First-principles data

Task: estimate the PET-OMAD-S (machine-learned potential) result for Ta3Nb2Al6 (space group #65).
Answer: unit cell volume 357.6 Å³ and number of atoms in the cell 22

Q: What does GGA-PBEsol give for Na3N (space group #191)?
A: The unit cell volume (4 atoms) is 80.14 Å³ and the volume per atom is 20.04 Å³.

Q: What does DFT-LDA give for BeCl2 (space group #225)?
A: The unit cell volume (Z = 4) is 202.4 Å³ and the volume per atom is 16.87 Å³.

Task: estimate the HSE result for ThPbS3 (space group #11).
Answer: unit cell volume (Z = 2) 255.9 Å³ and volume per atom 25.59 Å³

Q: What does SevenNet-l3i5 (machine-learned potential) give for Ga2AsSb (space group #156)?
A: The unit cell volume is 106.7 Å³ and the number of formula units Z is 1.

Task: estimate the r²SCAN result for Ti5Al2C3 (space group #166).
Answer: unit cell volume (hexagonal axes) 394.2 Å³, number of atoms in the cell 30 and volume per atom 13.14 Å³

Task: estimate the GGA-PBEsol result for CoGeO3 (space group Cmcm) (remark: not the ground state).
Answer: unit cell volume (Z = 4) 188.5 Å³

Task: estimate the GGA-PBE result for Ba2ZnAs2 (space group #72).
Answer: unit cell volume (20 atoms) 622.2 Å³

Q: What does r²SCAN give for TaPd2In (space group P4/mmm)?
A: The unit cell volume is 69.23 Å³ and the number of atoms in the cell is 4.

Task: estimate the PET-OMat-S (machine-learned potential) result for LiScCo4Se8 (space group #216).
Answer: unit cell volume (Z = 4) 1108 Å³

Q: What does r²SCAN+rVV10 give for ScIrCl6 (space group #5)?
A: The unit cell volume is 372.5 Å³ and the number of formula units Z is 2.

Q: What does GGA-PBEsol give for spinel MgRh2O4?
A: The unit cell volume (56 atoms) is 631.9 Å³.

Task: estimate the r²SCAN+rVV10 result for LaMgBi2 (space group P4/mmm).
Answer: unit cell volume (Z = 1) 116.8 Å³

Q: What does GGA-PBEsol give for Al2TeSSe (space group #9) (remark: doubtful: two programs disagree under PBEsol)?
A: The unit cell volume is 558.7 Å³ and the number of atoms in the cell is 20.

Q: What does GGA-PBEsol give for TiMoCN (space group #160)?
A: The unit cell volume (hexagonal axes) is 117.7 Å³ and the number of formula units Z is 3.

Q: What does r²SCAN give for BaRh2P4 (space group #139)?
A: The unit cell volume is 265.0 Å³ and the number of formula units Z is 2.

Task: estimate the GGA-PBE result for Ca5(BO3)3F (space group Cm).
Answer: unit cell volume (36 atoms) 464.8 Å³

Task: estimate the GGA-PBE result for HfZrCN (space group #123).
Answer: unit cell volume 48.91 Å³ and number of formula units Z 1

Q: What does MACE-MPA-0 (machine-learned potential) give for Sr2MnReO6 (space group #225)?
A: The unit cell volume is 539.2 Å³ and the number of atoms in the cell is 40.

Q: What does r²SCAN give for BeGe2O5 (space group #58)?
A: The unit cell volume (32 atoms) is 332.8 Å³ and the volume per atom is 10.40 Å³.

Q: What does GGA-PBEsol give for HfTiNb2N4 (space group #10)?
A: The unit cell volume is 83.94 Å³ and the number of formula units Z is 1.

Task: estimate the r²SCAN+D3(BJ) result for CaLi2S2 (space group #164).
Answer: unit cell volume 90.22 Å³ and number of atoms in the cell 5

Task: estimate the r²SCAN result for Na3V4B10F2 (space group #166).
Answer: unit cell volume (hexagonal axes, 57 atoms) 513.6 Å³ and volume per atom 9.010 Å³

Q: What does GGA-PBEsol give for InLiO (space group #123)?
A: The unit cell volume (3 atoms) is 39.67 Å³.